Formula	Space group	Case	Functional	DOS within ~0.4 eV of E_F [states/eV per atom]
monoclinic As2 In5 N2 P1	Cm	Sb atom occupying an As lattice site, site fraction 1/6	optPBE-vdW	0.063